Computed values

With r²SCAN+rVV10, we obtain for monoclinic Cs3Sb2 in C2/c a states at Fermi level with spin-orbit coupling of 0.69 per eV per atom. Calculations on rhombohedral Hf2Fe3Ge in R-3m with DFT-r2SCAN yield a states at Fermi level with spin-orbit coupling of 0.40 per eV per atom. Calculations on monoclinic Ba5Au5Zn2 in C2/m with DFT-r2SCAN yield a states at Fermi level with spin-orbit coupling of 0.65 per eV per atom. Calculations on tetragonal InSn2 in I4/mmm with DFT-r2SCAN yield a states at Fermi level with spin-orbit coupling of 0.46 per eV per atom. Calculations on orthorhombic VIr2Pd in Amm2 with DFT-r2SCAN yield a states at Fermi level with spin-orbit coupling of 0.67 per eV per atom. With DFT-r2SCAN, we obtain for orthorhombic SrY2AgAu2In3 in Amm2 a states at Fermi level with spin-orbit coupling of 0.41 per eV per atom. With DFT-r2SCAN, we obtain for hexagonal Y3RhGa3Sn2 in P-62m a states at Fermi level with spin-orbit coupling of 0.34 per eV per atom. With DFT-r2SCAN, we obtain for TaMnNi in Imma a states at Fermi level with spin-orbit coupling of 1.03 per eV per atom and a cohesive energy with spin-orbit coupling of 5.28 eV/atom. With DFT-r2SCAN, we obtain for CrPt6Zn in P4/mmm a states at Fermi level with spin-orbit coupling of 1.16 per eV per atom and a cohesive energy with spin-orbit coupling of 4.82 eV/atom. With DFT-r2SCAN, we obtain for tetragonal CaIrN in P42/mmc a states at Fermi level with spin-orbit coupling of 0.31 per eV per atom and a cohesive energy with spin-orbit coupling of 5.17 eV/atom. Calculations on orthorhombic BaSrAuSi3 in Fmmm with DFT-r2SCAN yield a states at Fermi level with spin-orbit coupling of 0.14 per eV per atom. With DFT-r2SCAN, we obtain for monoclinic Sc4GePTe2 in P2/m a states at Fermi level with spin-orbit coupling of 0.33 per eV per atom. Calculations on monoclinic Rb3Ce2SnS6 in C2/m with r²SCAN+rVV10 yield a states at Fermi level with spin-orbit coupling of 0.93 per eV per atom. With DFT-r2SCAN, we obtain for CaPtP in Pmc21 a states at Fermi level with spin-orbit coupling of 0.07 per eV per atom and a cohesive energy with spin-orbit coupling of 4.81 eV/atom. With DFT-r2SCAN, we obtain for hexagonal Ho5Tl3 in P63/mcm a states at Fermi level with spin-orbit coupling of 1.02 per eV per atom. With DFT-r2SCAN, we obtain for rhombohedral Na2PtPaO6 in R-3 a states at Fermi level with spin-orbit coupling of 0.40 per eV per atom. With DFT-r2SCAN, we obtain for orthorhombic Y2PtGe6 in Amm2 a states at Fermi level with spin-orbit coupling of 0.23 per eV per atom. Calculations on monoclinic Rb2PaOs3O12 in C2 with DFT-r2SCAN yield a states at Fermi level with spin-orbit coupling of 0.31 per eV per atom. Calculations on kagome FeSn in P6/mmm with DFT-r2SCAN yield a states at Fermi level with spin-orbit coupling of 0.46 per eV per atom. Calculations on tetragonal Nb3Ir2Pt in P4/mmm with DFT-r2SCAN yield a states at Fermi level with spin-orbit coupling of 0.78 per eV per atom and a cohesive energy with spin-orbit coupling of 6.79 eV/atom. Calculations on tetragonal Co5Pt4 in I4/mmm with DFT-r2SCAN yield a states at Fermi level with spin-orbit coupling of 0.63 per eV per atom and a cohesive energy with spin-orbit coupling of 4.92 eV/atom. With DFT-r2SCAN, we obtain for LaYIr2B2N2 in P4mm a states at Fermi level with spin-orbit coupling of 0.20 per eV per atom and a cohesive energy with spin-orbit coupling of 6.58 eV/atom. With r²SCAN+rVV10, we obtain for rhombohedral TiPtBi in R-3m a states at Fermi level with spin-orbit coupling of 0.60 per eV per atom. Calculations on monoclinic ScZr2Au6 in C2/m with DFT-r2SCAN yield a states at Fermi level with spin-orbit coupling of 0.36 per eV per atom. With DFT-r2SCAN, we obtain for rhombohedral Ag12Te6Se in R-3 a states at Fermi level with spin-orbit coupling of 0.42 per eV per atom. With DFT-r2SCAN, we obtain for cubic Co3Te4 in Fd-3m a states at Fermi level with spin-orbit coupling of 0.30 per eV per atom. With r²SCAN+rVV10, we obtain for rhombohedral Sn2SeS in R3m a states at Fermi level with spin-orbit coupling of 0.04 per eV per atom. With DFT-r2SCAN, we obtain for monoclinic Sc6Ge2TeS3 in C2/m a states at Fermi level with spin-orbit coupling of 0.30 per eV per atom. Calculations on monoclinic ScPu2Cl6 in C2/m with r²SCAN+rVV10 yield a states at Fermi level with spin-orbit coupling of 0.63 per eV per atom. With r²SCAN+rVV10, we obtain for Th2PCl2 in P-3m1 a states at Fermi level with spin-orbit coupling of 0.32 per eV per atom. Calculations on CaZrIr2 in P4/mmm with DFT-r2SCAN yield a states at Fermi level with spin-orbit coupling of 0.32 per eV per atom and a cohesive energy with spin-orbit coupling of 5.80 eV/atom. With r²SCAN+rVV10, we obtain for Ba2IrN in I-42d a states at Fermi level with spin-orbit coupling of 0.55 per eV per atom.